First-principles data

At the OFR2 level, the chromium gallium nitride Cr₂GaN in R3m, #160 shows a computed bandgap energy of 0.00 eV.

According to RS-DDH, Zn3Al2S5Se in R3 (-1.5% biaxial strain in the (0001) plane) has a computed bandgap energy of 3.86 eV.

At the r²SCAN+U level, FeV2O6 in C2/m (at 300 K) shows a median MFP of heat-carrying phonons of 6.8 nm, a median velocity of the phonons responsible for heat conduction of 3.3 km/s and a median heat-carrier lifetime of 2.4 ps.

According to r²SCAN + spin-orbit coupling, holes in TaCu₃Te₃Se in R3m, #160 (remark: The undoped crystal's own electrons and holes change the coefficient by 10 μV/K or more up to 10¹⁸ per cm³ at 900 K, and the second set's often at heavier doping and lower temperature too. Those values hang on the gap, and on giving electrons and holes the same relaxation time. r2SCAN usually makes a gap too narrow. HSE06 gives these bands a gap of 1.60 eV) has a Seebeck coefficient S at T = 300 K and doping concentration 1e+18 cm⁻³ of 387 μV/K, a Seebeck coefficient S at T = 300 K and doping concentration 1e+19 cm⁻³ of 198 μV/K, a Seebeck coefficient S at T = 300 K and doping concentration 1e+20 cm⁻³ of 72 μV/K and a Seebeck coefficient S at T = 300 K and doping concentration 1e+21 cm⁻³ of 51 μV/K.

At the hybrid DFT (HSE06) level, PbSn(BO3)2 in R-3 shows a computed minimum direct band gap of 5.62 eV, a computed fundamental gap including spin–orbit effects of 4.81 eV, a mass density of 6.05 g/cm^3 and a formation energy with respect to competing phases of 0 meV/atom.

At the DFT (r2SCAN) level, CaPdSn₄ intermetallic in Cmmm, #65 shows a Ca 3d PDOS at E_F (states/eV/Ca atom) of 0.29, a Pd 4d PDOS at E_F (states/eV/Pd atom) of 0.16, a Sn 5s PDOS at E_F (states/eV/Sn atom) of 0.065 and a Sn 5p PDOS at E_F (states/eV/Sn atom) of 0.36.

According to DFT (r2SCAN), Cu6Au2Al in C2/m has a Cu 3d PDOS at E_F (states/eV/Cu atom) of 0.086, an Au 5d PDOS at E_F (states/eV/Au atom) of 0.074 and an Al 3p PDOS at E_F (states/eV/Al atom) of 0.40.

According to DFT (r2SCAN), Hf₂VCr₃ intermetallic in R3̄m, #166 has a mass density of 10 g/cm^3.